Computed values

Formula, Symmetry, System, Theory, Remark, Result
K3N11P6, "P4132, No. 213", self-trapped hole (STH), r2SCAN meta-GGA, -, trapping energy 0.32 eV; level above valence band 1.12 eV; distortion energy 0.80 eV; hopping barrier 0.09 eV
YNiRh, P-6m2, on the lattice of YNiCu, BEEF-vdW, -, magnetic moment 0.00 μB/atom
GaMg2Pt, "P63/mmc, No. 194", -, r2SCAN meta-GGA, -, mean Bader charge (Mg) 1.54 e; mean Bader charge (Pt) -3.08 e; mean Bader charge (Ga) 0.00 e
I-42d AgGaS2(101) with a P4/mbm Nb3Si2(110) overlayer, -, -, r²SCAN+rVV10, -, shortest distance across 2.16 Å; interface dipole -0.57 eV
NbSb4Ta, "Cm, No. 8", -, r2SCAN meta-GGA, -, mean Bader basin volume (Ta) 16.4 Å³; mean Bader basin volume (Nb) 15.9 Å³; mean Bader basin volume (Sb) 26.2 Å³
As3Ba6P, "P21/c, No. 14", -, r²SCAN+rVV10, -, elastic constant (C46) 0.1 GPa
hafnium silicate, "I41/amd, No. 141", "Cu_i migration, zircon-type, singly positive", HSE06 hybrid DFT, -, migration barrier (along [0 0 1]) 0.05 eV
AuRh6Sc5, "Immm, No. 71", -, r2SCAN meta-GGA, -, states at the Fermi level per eV per atom of its element (Sc 3d) 0.27; states at the Fermi level per eV per atom of its element (Rh 4d) 0.22; states at the Fermi level per eV per atom of its element (Au 5d) 0.087
Cl6NpTl2, "P21/c, No. 14", -, r²SCAN+rVV10 shifted to the HSE06 gap, -, refractive index at long wavelengths 1.90; electronic permittivity 3.61; refractive index at 589 nm 1.94; birefringence at long wavelengths 0.008; birefringence at 589 nm 0.008; Abbe number 30
Fe3MnCo2Ni6, Pm, -, DFT (PBEsol), -, magnetic moment 1.47 μB/atom
Au2Mg3Pd, "P4/mmm, No. 123", -, r2SCAN meta-GGA, -, plasma frequency 7.77 eV; rms Fermi velocity 11.7 ×10⁵ m/s; resistivity times mean free path 9.88 ×10⁻¹⁶ Ω m²; lowest plasma frequency 7.35 eV; highest plasma frequency 7.97 eV; resistivity times mean free path along best axis 9.28 ×10⁻¹⁶ Ω m²
Al5Co6V, "Cmmm, No. 65", -, r2SCAN meta-GGA, -, bulk modulus 184 GPa
scandium chloride, "R-3, No. 148", at 300 K, r²SCAN+rVV10, -, lattice thermal conductivity 2.7 W/(m K); isotopically pure lattice thermal conductivity 2.7 W/(m K); lattice thermal conductivity in 100 nm grains 2.1 W/(m K); lattice thermal diffusivity 1.8 mm²/s; isochoric heat capacity 1.49 MJ/(m³ K); heat capacity weighted anharmonic linewidth percent of frequency 2.3
AuPd2Pt4, "C2/m, No. 12", -, r2SCAN meta-GGA, -, mean Bader charge (Pd) 0.13 e; mean Bader charge (Pt) -0.05 e; mean Bader charge (Au) -0.05 e
H2In2Sr, "P-3m1, No. 164", -, PET-OMAD-S (machine-learned potential), -, volume 18.7 Å³/atom
GaPd2Sr2Zn, "Ibam, No. 72", -, r2SCAN meta-GGA, -, width of hyperbolic range 0.00 eV; mean interband ε2 from 800 to 2500 nm 31
zinc thiogallate, "P-42m, No. 111", -, r²SCAN with HSE06 band edges, -, p type limit above valence band 1.14 eV; n type limit below conduction band 0.53 eV
NiP2Zr2, "P63/mmc, No. 194", "(11-20) face, 7.5 Å film", r2SCAN meta-GGA, -, mean distance to the nearest neighbour 2.402 Å; distance between the film's outermost nuclei 6.006 Å; shortest distance between two atoms 2.098 Å
BaTb2NiO5, Immm, -, HSE06 hybrid DFT, 4f levels left out, theoretical band gap 3.61 eV
Ca2O6RhZn, "P21/c, No. 14", -, r2SCAN meta-GGA, -, elastic constant (C44) 84.8 GPa; elastic constant (C55) 66.5 GPa; elastic constant (C66) 50.0 GPa; elastic constant (C15) 4.4 GPa; elastic constant (C25) -1.6 GPa; elastic constant (C35) 4.8 GPa
As2SeTe3Y6, "C2/m, No. 12", -, r²SCAN+rVV10, -, "band centre from the Fermi level (filled shells, Te 5s) -12.60 eV; electrons per atom (filled shells, Te 5p) 4.6; band centre from the Fermi level (filled shells, Te 5p) -4.21 eV; electrons per atom (filled shells, Se 4p) 4.6; band centre from the Fermi level (filled shells, Se 4p) -5.26 eV"
C3N2Zr5, "C2/m, No. 12", "Mo_Zr (site 3 of 3), 1 in 15", HSE06 hybrid DFT, -, density of states within about 0.4 eV of the Fermi level 0.198 states/eV per atom
Ga4O9Sc2, "C2/m, No. 12", -, r2SCAN meta-GGA, -, density 5.00 g/cm³; energy above competing phases 12 meV/atom; cohesive energy 5.66 eV/atom
BiSe4Y5, "C2/m, No. 12", -, r²SCAN+rVV10, "metallic, and in good metals electrons carry most of the heat", bulk over shear modulus 2.05; longitudinal sound speed 4.51 km/s; transverse sound speed 2.45 km/s; mean sound speed 2.74 km/s; Debye temperature 278 K; minimum lattice thermal conductivity 0.61 W/(m K)
Cr2Ni5Ru, Immm, -, r2SCAN meta-GGA, -, states at the Fermi level per eV per atom of its element (Cr 3d) 0.88; states at the Fermi level per eV per atom of its element (Ni 3d) 0.84; states at the Fermi level per eV per atom of its element (Ru 4d) 0.96
HfMoTi2, "P4/mmm, No. 123", -, r2SCAN meta-GGA, -, unscreened plasma energy of free electrons 4.92 eV; least unscreened plasma energy over polarisations 3.97 eV; lowest plasmon 14.12 eV; plasmonic quality −ε1/ε2 at 633 nm 0.09; sunlight absorbed by an opaque piece 39 %; daylight through a 10 nm film 20 %
Sr3CrP3, Cmce, -, r²SCAN+rVV10, -, hole mass (along a) 2.0 m_e; hole mass (along b) 2.2 m_e; hole mass (along c) 3.1 m_e
CsRb2Cd2Cl7, I4/mmm, -, r²SCAN+rVV10, -, energy above hull 7 meV/atom; cohesive energy 3.11 eV/atom; density 3.61 g/cm³
C2/m Nb6C5(021) with a Cmcm ZrSi2(021) overlayer, -, -, r²SCAN+rVV10, -, work of separation 2.56 J/m²; shortest distance across 1.88 Å; contact potential 1.37 eV
KO6UW, "Imma, No. 74", -, r²SCAN+U, -, field gradient Vzz (K) 0.63 ×10²¹ V/m²; field gradient's asymmetry (K) 0.60; quadrupole coupling size (K) 0.912 MHz; highest NQR line (K) 0.483 MHz; field gradient Vzz (W) 7.61 ×10²¹ V/m²; field gradient's asymmetry (W) 0.51
amorphous Be0.6La0.4O1.03N0.11 on GaN, -, -, r²SCAN with hybrid band edges, a learned potential made the glass; this method failed a lab check: barrier for electrons, electron barrier 1.811 eV
B2CoO16S4, "P21/c, No. 14", -, r²SCAN+U, -, energy above hull 0.0 meV/atom; density 2.85 g/cm³